Simulation summary

crystal	space group	method	result
Hf3Mn2Ga4	C2/m	DFT (r2SCAN)	mean Bader atomic volume of hafnium 15.5 Å^3; mean Bader atomic volume of manganese 15.1 Å^3; mean Bader atomic volume of gallium 19.0 Å^3
Ni5Pt2Cu2	C2/m	DFT (r2SCAN)	mean Bader atomic volume of nickel 10.6 Å^3; mean Bader atomic volume of platinum 16.8 Å^3; mean Bader atomic volume of copper 10.4 Å^3
Ti4Ta2In3C3	C2/c	DFT (r2SCAN)	mean Bader atomic volume of titanium 10.1 Å^3; mean Bader atomic volume of tantalum 14.9 Å^3; mean Bader atomic volume of indium 24.5 Å^3; mean Bader atomic volume of carbon 12.8 Å^3
Y5RhTe4	I4/mmm	r²SCAN+rVV10	mean Bader atomic volume of yttrium 17.0 Å^3; mean Bader atomic volume of rhodium 35.4 Å^3; mean Bader atomic volume of tellurium 39.6 Å^3
YZr5O12	P1	DFT (r2SCAN)	mean Bader atomic volume of yttrium 11.9 Å^3; mean Bader atomic volume of zirconium 10.0 Å^3; mean Bader atomic volume of oxygen 12.5 Å^3
RbNa2Np2O7	P-1	r²SCAN+U	mean Bader atomic volume of rubidium 22.3 Å^3; mean Bader atomic volume of sodium 8.3 Å^3; mean Bader atomic volume of neptunium 14.9 Å^3; mean Bader atomic volume of oxygen 16.3 Å^3
Y3Ni2Zn	P4/mmm	DFT (r2SCAN)	mean Bader atomic volume of yttrium 16.3 Å^3; mean Bader atomic volume of nickel 23.6 Å^3; mean Bader atomic volume of zinc 25.4 Å^3
Ba2CrPuO6	Fm-3m	r²SCAN+U	mean Bader atomic volume of barium 21.9 Å^3; mean Bader atomic volume of chromium 7.8 Å^3; mean Bader atomic volume of plutonium 13.9 Å^3; mean Bader atomic volume of oxygen 12.8 Å^3
CoNb3Se8	Pmm2	r²SCAN+rVV10	mean Bader atomic volume of cobalt 10.9 Å^3; mean Bader atomic volume of niobium 13.9 Å^3; mean Bader atomic volume of selenium 25.4 Å^3
Zr3NiIrPdAl3	P-6	DFT (r2SCAN)	mean Bader atomic volume of zirconium 13.9 Å^3; mean Bader atomic volume of nickel 24.7 Å^3; mean Bader atomic volume of iridium 28.8 Å^3; mean Bader atomic volume of palladium 25.4 Å^3; mean Bader atomic volume of aluminum 10.7 Å^3
TmPtAl	Pnma	DFT (r2SCAN)	mean Bader atomic volume of thulium 15.1 Å^3; mean Bader atomic volume of platinum 33.0 Å^3; mean Bader atomic volume of aluminum 8.7 Å^3
Y4Pd15Bi	P4/mmm	DFT (r2SCAN)	mean Bader atomic volume of yttrium 13.2 Å^3; mean Bader atomic volume of palladium 18.1 Å^3; mean Bader atomic volume of bismuth 18.5 Å^3
Rb4Ca3Cl10	I4/mmm	r²SCAN+rVV10	mean Bader atomic volume of rubidium 30.7 Å^3; mean Bader atomic volume of calcium 12.4 Å^3; mean Bader atomic volume of chlorine 35.8 Å^3
Rb3TlBr4	I4/mmm	r²SCAN+rVV10	mean Bader atomic volume of rubidium 29.2 Å^3; mean Bader atomic volume of thallium 34.9 Å^3; mean Bader atomic volume of bromine 46.3 Å^3
Y3BiO7	Cmcm	DFT (r2SCAN)	mean Bader atomic volume of yttrium 12.6 Å^3; mean Bader atomic volume of bismuth 12.6 Å^3; mean Bader atomic volume of oxygen 14.5 Å^3
CsScUSe5	Cmcm	r²SCAN+rVV10	mean Bader atomic volume of cesium 35.7 Å^3; mean Bader atomic volume of scandium 10.8 Å^3; mean Bader atomic volume of uranium 19.7 Å^3; mean Bader atomic volume of selenium 32.7 Å^3